Simulation summary

NiAgCu2 in #166, (11-20) face, film 5.2 angstroms in thickness / PBEsol+DMFT / electronic heat capacity coefficient γ: 14.136 mJ/(mol K²)
Zr4Ga3Ge in #25 / DFT-r2SCAN / energy above hull: 0.0 meV/atom / cohesive energy: 5.19 eV/atom / states at Fermi level: 0.48 per eV per atom / unenhanced Sommerfeld coefficient: 9.04 mJ/(mol K²) / density: 7.04 g/cm³
NbRhIr2 in #123 / DFT-PBEsol / lowest optical phonon at the zone centre (negative if imaginary): 140.8 cm⁻¹ / mean linear thermal expansion coefficient at 300 K: 6.346 10⁻⁶/K / mean Grüneisen parameter at 300 K: 2.275 / heat capacity at constant pressure at 300 K: 96.80 J/(mol K) / entropy at 298.15 K: 128.16 J/(mol K)
Pt2TiIn in #59 / DFT-r2SCAN / energy above hull: 70 meV/atom / cohesive energy: 5.41 eV/atom / states at Fermi level: 0.66 per eV per atom / unenhanced Sommerfeld coefficient: 6.24 mJ/(mol K²) / density: 13.98 g/cm³ / formation energy with spin-orbit coupling: -0.772 eV/atom
VCo4Al5 in #123 / DFT-r2SCAN / cohesive energy: 4.63 eV/atom / states at Fermi level: 0.19 per eV per atom / unenhanced Sommerfeld coefficient: 4.6 mJ/(mol K²) / density: 5.81 g/cm³
GeW6O18 in #38 / r²SCAN+U / energy above hull: 48 meV/atom / states at Fermi level: 0.05 per eV per atom / unenhanced Sommerfeld coefficient: 3.0 mJ/(mol K²) / density: 6.66 g/cm³ / states at Fermi level with spin-orbit coupling: 0.06 per eV per atom
ErFe2B2 in #139 / DFT-r2SCAN / energy above hull: 46 meV/atom / states at Fermi level: 0.29 per eV per atom / unenhanced Sommerfeld coefficient: 3.45 mJ/(mol K²) / density: 8.80 g/cm³ / net moment without 4f moments: 3.22 μB per formula unit
YMg2 in #227 / r²SCAN, harmonic / ratio of the lowest phonon gap's upper edge to its lower (1 if there is no gap) by r2SCAN: 1.24 / zero-point energy by r2SCAN: 30.0 meV per atom / vibrational entropy at 298 K by r2SCAN: 103.5 J/(mol K)
ScNiCuGa in #216 / a learned potential, quasi-harmonic to first order, at constant pressure, without any electrons' part, on a structure that the potential relaxed and DFT didn't / heat capacity at constant pressure at 300 K by a learned potential: 97.2 J/(mol K)
YMn2SiN in Cmcm / DFT-r2SCAN / energy above hull: 88 meV/atom / cohesive energy: 4.91 eV/atom / states at Fermi level: 0.32 per eV per atom / unenhanced Sommerfeld coefficient: 3.70 mJ/(mol K²) / density: 5.63 g/cm³
Ba2Ni2Sb2N in C2/m / DFT-r2SCAN / energy above hull: 9 meV/atom / cohesive energy: 4.03 eV/atom / states at Fermi level: 0.54 per eV per atom / unenhanced Sommerfeld coefficient: 8.89 mJ/(mol K²) / density: 6.39 g/cm³ / formation energy with spin-orbit coupling: -0.705 eV/atom
BaPd2Zn2 in #139 / DFT-r2SCAN / energy above hull: 58 meV/atom / cohesive energy: 3.16 eV/atom / states at Fermi level: 0.34 per eV per atom / unenhanced Sommerfeld coefficient: 3.95 mJ/(mol K²) / density: 7.54 g/cm³
quaternary Heusler MnFeCoGa / DFT-r2SCAN / energy above hull: 161 meV/atom / cohesive energy: 3.94 eV/atom / states at Fermi level: 0.44 per eV per atom / unenhanced Sommerfeld coefficient: 4.12 mJ/(mol K²) / density: 8.19 g/cm³
Rb2CeCu3Te5 in #12 / r²SCAN+rVV10 / energy above hull: 31 meV/atom / cohesive energy: 3.63 eV/atom / states at Fermi level: 0.33 per eV per atom / unenhanced Sommerfeld coefficient: 8.6 mJ/(mol K²) / density: 5.76 g/cm³ / formation energy with spin-orbit coupling: -0.814 eV/atom
K2U2ZrS6 in #12 / r²SCAN+rVV10 / energy above hull: 31 meV/atom / cohesive energy: 5.28 eV/atom / states at Fermi level: 0.13 per eV per atom / unenhanced Sommerfeld coefficient: 3.3 mJ/(mol K²) / density: 4.63 g/cm³ / formation energy with spin-orbit coupling: -1.788 eV/atom
Ni2AuAg in #225 / PBEsol+DMFT / electronic heat capacity coefficient γ: 38.232 mJ/(mol K²)